[r2SCAN+SOC] Ag3PTe4 in No. 31 (remark: The undoped crystal's own electrons and holes change the coefficient by 10 μV/K or more up to 10¹⁸ per cm³ at 300 K, up to 10¹⁹ at 600 K and up to 10²⁰ at 900 K, and the second set's often at heavier doping and lower temperature too. Those values hang on the gap, and on giving electrons and holes the same relaxation time. r2SCAN usually makes a gap too narrow. HSE06 gives these bands a gap of 0.52 eV): σ/τ at zero doping and T = 600 K = 0.73 ×10¹⁸ per Ω m s, σ/τ at zero doping and T = 900 K = 2.2 ×10¹⁸ per Ω m s
[r2SCAN+rVV10] C10H10N4S in No. 2: V/N = 10 Å3/atom
[r2SCAN+rVV10 shifted to the HSE06 gap] LaH2I in R-3m: refractive index n (λ → ∞) = 2.30, high-frequency dielectric constant = 5.27, 589 nm refractive index = 2.42, static electronic birefringence = 0.027, birefringence value (Δn) at λ = 589 nm = 0.040, Vd = 13
[DFT-PBEsol] KTe in No. 55: lowest zone-centre optic mode frequency (negative when imaginary) = 16.01 cm⁻¹
[DFT (r2SCAN)] Hf6PtAl2 in No. 189: avg. Bader vol. (Hf) = 18.2 Å3, avg. Bader vol. (Pt) = 26.4 Å3, avg. Bader vol. (Al) = 22.8 Å3
[hybrid DFT (HSE06)] AgMgZnF6 in No. 15: calculated lowest direct bandgap = 2.79 eV
[DFT (r2SCAN)] IrAlSi6 in No. 148: magnetic moment = 0.0 μB/atom
[r2SCAN+rVV10 shifted to the HSE06 gap] Rb4La3CeSe8 in R-3m: real part of the refractive index at 589 nm with the electric field perpendicular to c = 2.16, refractive index at 589 nm for light polarized along c = 2.05